[r2SCAN+rVV10] hexagonal Mg(0001) grown on tetragonal BaWO4(001) (remark: this method failed a lab check: work of separation): work of separation per unit area = 0.437 J/m^2
[r2SCAN+rVV10] Pnma SrRuO3(010) on Imma SiB3(110) (remark: this method failed a lab check: work of separation): work of separation per unit area = 3.77 J/m^2
[r2SCAN+rVV10] cubic Fe3Si(100) grown on cubic Au(100), fit 2: work of separation per unit area = 4.08 J/m^2, minimum interfacial distance = 2.68 Å, work function difference (film minus the substrate) = -1.13 eV
[r2SCAN+rVV10] tetragonal Si3Ge(112) [diamond structure (110)] grown on cubic CsH(110): work of separation per unit area = 1.08 J/m^2, minimum interfacial distance = 1.52 Å, interfacial dipole energy = 3.41 eV
[r2SCAN+rVV10] cubic Rh(111) grown on W(100) [Im-3m], fit 4: work of separation per unit area = 5.88 J/m^2, minimum interfacial distance = 2.46 Å, work function difference (film minus the substrate) = 0.838 eV
[r2SCAN+rVV10] trigonal BaSb2O6(11-20) grown on monoclinic SrGa4O7(100): work of separation per unit area = 1.45 J/m^2, minimum interfacial distance = 1.88 Å, interfacial dipole energy = 0.834 eV
[r2SCAN+rVV10] tetragonal AgYTe2(001) grown on tetragonal HfO2(001): work of separation per unit area = 0.68 J/m^2, minimum interfacial distance = 2.28 Å, interfacial dipole energy = -0.02 eV
[r2SCAN+rVV10] cubic RbCl(100) grown on tetragonal AcOBr(001): work of separation per unit area = 0.149 J/m^2, minimum interfacial distance = 3.52 Å, interfacial dipole energy = -0.0987 eV